Calculated properties

When In2Se [Pnnm] (at 8 GPa) is calculated with HLE17, the DOS near EF (about ±0.4 eV) is 0.254 states/eV per atom.
We ran hybrid DFT (HSE06) on WAl3 [I4/mmm] and found that its DOS near EF (about ±0.4 eV) is 0.530 states/eV per atom.
When Pb at the Mg position (PbMg) in Mg2Pd3Sn3 [P6_3/mcm] (substitution level 1/8) is calculated with hybrid DFT (HSE06), the DOS near EF (about ±0.4 eV) is 0.292 states/eV per atom.
We ran DFT (r2SCAN) on ordered ScZr0.5Ti1.5MnP2 [Cm] (remark: doubtful) and found that its DOS near EF (about ±0.4 eV) is 0.588 states/eV per atom, its near-EF spin polarization is 9.17 %, its maximum local spin moment is 3.918 Bohr magnetons and its mixing enthalpy with respect to Pmm2 Sc2Zr3Ti3P4 and Pmm2 Sc2Ti3Mn3P4 is 11.68 meV atom⁻¹.
When La4Ni3Sb8 [P-4m2] is calculated with hybrid DFT (HSE06), the DOS near EF (about ±0.4 eV) is 0.396 states/eV per atom.
We ran optB88-vdW on La3Ir7Pd2 [C2/m] and found that its DOS near EF (about ±0.4 eV) is 0.829 states/eV per atom.
We ran DFT (r2SCAN) on a neutral vacancy on the Pd sublattice (v_Pd) (site 1 of 4) in Nb2VPd9 [P4/mmm] (cell size N_atoms = 24) (remark: doubtful) and found that its DOS near EF (about ±0.4 eV) is 0.662 states/eV per atom and its near-EF spin polarization is 27.00 %.
When ordered MnCoSi0.5Ge0.5 [P-6m2] (SL with (m, n) = (1, 1)) is calculated with DFT (r2SCAN), the DOS near EF (about ±0.4 eV) is 0.489 states/eV per atom, the near-EF spin polarization is -12.54 % and the maximum local spin moment is 3.496 Bohr magnetons.